Computed values

Formula  Space group  System  Theory  Remark  Result  experimental value
SrTiO$_{3}$ (STO)  P2$_{1}$/m  -  HSE06+BSE  -  binding energy of the lowest direct exciton 1.849 eV; energy of the lowest bright exciton 4.318 eV; refractive index at 589 nm with excitons 1.948  SrTiO3 (Pm-3m): refractive index 2.49 (average index, visible)
Al3 Nb1 Ni2  P4/mmm  -  DFT (r2SCAN)  -  calculated band gap 0.00 eV  -
Ga3AlPAs3  P3m1  +1% biaxial strain in the (10-10) plane  B3PW91  -  calculated smallest direct gap 1.982 eV  -
Au4 Ca3 Ga4  Immm  -  DFT (r2SCAN)  -  mean Bader charge (Ca) 1.42 e; mean Bader charge (Au) -1.28 e; mean Bader charge (Ga) 0.21 e  -
BaCo2Sn2O7  C2/m  -  r2SCAN+U  without LO-TO splitting  highest zone-center phonon frequency 737 cm⁻¹  -
Pt2Mo-type VNi2  Immm  -  DFT (r2SCAN)  -  interband ε2 (0.5 eV) 35; interband ε2 (0.75 eV) 34; interband ε2 (1 eV) 33; interband ε2 (1.25 eV) 35; interband ε2 (1.5 eV) 37; interband ε2 (2 eV) 35  -
InSb/In0.6875Al0.0625Ga0.25Sb on InSb(001)  -  -  HSE06 + spin-orbit coupling  a layer has next to no gap  electron barrier from the first layer into the second -0.0229 eV; hole barrier from the first layer into the second -0.0527 eV; calculated first layer's gap 0.0771 eV; calculated second layer's gap 0.00149 eV  -
Be1 Te3 Zn2  Cmc2$_{1}$  -  DFT-PBEsol  -  onset of strong absorption (10 per μm) 2.796 eV; reflectance at 589 nm 30.33 %; refractive index at 589 nm 3.451; extinction coefficient at 589 nm 0.012; refractive index at 193 nm 1.270; extinction coefficient at 193 nm 2.469  -